With r2SCAN, we obtain for K3GeO3(NH2) in P-1 a self-trapped hole level depth of 2.04 eV and a self-trapping energy for holes of 0.824 eV.